DFT results

With r2SCAN, we obtain for Ba2CrMn2P2O2 [P4/mmm] a volume of the unit cell of 334.3 Å³ and a number of formula units Z of 2.
With HSEsol, we obtain for Sc5Sb4Te [I4/m] a volume of the unit cell (Z = 2) of 489.5 Å³.
Calculations on LaHfNbO6 [P312] with PBEsol yield a volume of the unit cell (9 atoms) of 126.2 Å³.
With r2SCAN+rVV10, we obtain for KSrPO4 [Pnma] a volume of the unit cell of 385.8 Å³, a number of formula units Z of 4 and a volume per atom of 13.78 Å³.
Calculations on diopside (CaMgSi2O6) [C2/c] with LDA yield a volume of the unit cell (40 atoms) of 423.2 Å³.
With r2SCAN, we obtain for Mg3In2P4 [P-3m1] a volume of the unit cell of 203.0 Å³, a number of atoms in the cell of 9 and a volume per atom of 22.55 Å³.
Calculations on RbGaTe [Cmcm] with r2SCAN+rVV10 yield a volume of the unit cell of 409.7 Å³ and a number of formula units Z of 4.
With vdW-DF-cx, we obtain for NbSe3 [P21/m] a volume of the unit cell of 167.0 Å³ and a number of atoms in the cell of 8.
With PBE+D3(BJ), we obtain for Hf2ZrSe3Te3 [Cm] a volume of the unit cell (Z = 2) of 479.6 Å³.
With PET-OMat-S (machine-learned potential), we obtain for In5AlSb6 [P3m1] a volume of the unit cell of 425.2 Å³, a number of formula units Z of 1 and a volume per atom of 35.43 Å³.
With r2SCAN, we obtain for Gd3AuO4F2 [P-1] a volume of the unit cell of 151.5 Å³ and a number of formula units Z of 1.
With OFR2, we obtain for Ru2P3N [Pm] a volume of the unit cell (Z = 1) of 78.27 Å³.
With PBEsol, we obtain for Sr2CeWS6 [P4/mmm] a volume of the unit cell of 244.3 Å³ and a number of formula units Z of 1.
Calculations on Fr8Pd4SbAs3 [Imm2] with PET-MAD-S 1.6 (machine-learned potential) yield a volume of the unit cell of 1197 Å³ and a number of atoms in the cell of 32.
Calculations on Pt3Pd2Zn4 [P-3m1] with PET-MAD-S 1.6 (machine-learned potential) yield a volume of the unit cell of 128.5 Å³ and a number of atoms in the cell of 9.
Calculations on CsBiF6 [R-3] with r2SCAN yield a volume of the unit cell (hexagonal axes, Z = 3) of 449.5 Å³.
Calculations on In2Ga3Sb3N8 [Pm] with r2SCAN yield a volume of the unit cell (Z = 1) of 240.4 Å³.
Calculations on Zr3C2P [P63/mmc] with PET-MAD-S 1.6 (machine-learned potential) yield a volume of the unit cell of 178.3 Å³ and a number of formula units Z of 2.
With PET-OMAD-S+D3(BJ) (machine-learned potential), we obtain for TiGe3O8 [C2/m] a volume of the unit cell of 228.6 Å³ and a number of atoms in the cell of 24.
Calculations on Sm2CrMoO8 [I-4m2] with PBEsol yield a volume of the unit cell (24 atoms) of 351.8 Å³.
Calculations on MoF3 [Pm-3m] with PBEsol yield a volume of the unit cell (4 atoms) of 67.79 Å³ and a volume per atom of 16.95 Å³.
Calculations on Lu2Pt2Ga [C2/m] with r2SCAN+SOC yield a volume of the unit cell of 195.8 Å³, a number of atoms in the cell of 10 and a volume per atom of 19.58 Å³.
Calculations on Al6TeO12 [R-3] with HSEsol yield a volume of the unit cell (hexagonal axes) of 505.8 Å³ and a number of atoms in the cell of 57.
With r2SCAN, we obtain for PdPt3Si4 [Cm] a volume of the unit cell of 479.7 Å³ and a number of atoms in the cell of 32.